## PuTl2Te3 (space group C2/m)
r2SCAN+rVV10 results
net magnetization: 0.00 μ_B/atom

## CoZr2B6 (space group Pbam)
r2SCAN results
11 component of the elastic stiffness tensor in Voigt notation: 574 GPa
12 component of the elastic stiffness tensor in Voigt notation: 102 GPa
13 component of the elastic stiffness tensor in Voigt notation: 100 GPa
22 component of the elastic stiffness tensor in Voigt notation: 579 GPa
23 component of the elastic stiffness tensor in Voigt notation: 103 GPa
33 component of the elastic stiffness tensor in Voigt notation: 391 GPa

## IrZrP (space group P2_1/m)
r2SCAN results
4d-projected electron count per Zr site in the occupied bands: 3.2
normalized first moment of the occupied Zr 4d projected density of states about E_F: -3.36 eV
5d-projected electron count per Ir site in the occupied bands: 7.9
normalized first moment of the occupied Ir 5d projected density of states about E_F: -3.71 eV
3p-projected electron count per P site in the occupied bands: 3.6
normalized first moment of the occupied P 3p projected density of states about E_F: -5.58 eV

## CuMgPt2O6 (space group Cmmm)
r2SCAN results
mean atomic volume: 10.8 Å³/atom

## Co2BaP2 (space group I4/mmm)
r2SCAN results
11 component of the elastic stiffness tensor in Voigt notation: 187 GPa
12 component of the elastic stiffness tensor in Voigt notation: 23.4 GPa
13 component of the elastic stiffness tensor in Voigt notation: 63.6 GPa
33 component of the elastic stiffness tensor in Voigt notation: 131 GPa
44 component of the elastic stiffness tensor in Voigt notation: 50.0 GPa
66 component of the elastic stiffness tensor in Voigt notation: 62.6 GPa

## BiInPd2Zr2 (space group I-42d)
r2SCAN shifted to the HSE06 gap results
calculated onset–gap separation (E_onset − E_gap): 0.28 eV
direct-transition absorption onset at α = 10 × 10⁴ cm⁻¹: 1.37 eV
α at 589 nm (direct transitions only): 53 per μm
maximum theoretical PV efficiency for a 0.5-micrometer-thick absorber (direct absorption only): 15.0 %

## RhVO4 (space group P43)
r2SCAN+U results
net magnetization: 0.00 μ_B/atom

## Zn3BeS3Se (space group R3m)
r2SCAN results
remark: without LO-TO splitting
highest phonon wavenumber at q = 0 (without LO–TO splitting): 590 1/cm

## Mg15SnB144N16 (space group R3m), gap: HSE06, wavelength: 589, thickness: 500
r2SCAN with independent particles and HSE06's gap, where absorption reaches 1 per μm results
remark: by direct transitions alone, 0.42 eV above the indirect gap
E(α = 1 μm⁻¹): 2.10 eV

## omega-Nb (space group P6/mmm)
r2SCAN results
bulk resistivity times mean free path along the axis where the product is largest: 9.08 ×10⁻¹⁶ Ω m²

## IrN3F3 (space group P2_12_12_1)
r2SCAN+rVV10 results
ΔE_f: -0.92 eV/atom

## Ta2ScB6 (space group P6/mmm)
r2SCAN results
shortest B–B bond length: 1.78 angstrom
minimum scandium–boron bond distance d_min: 2.45 angstrom
minimum tantalum–boron bond distance d_min: 2.45 angstrom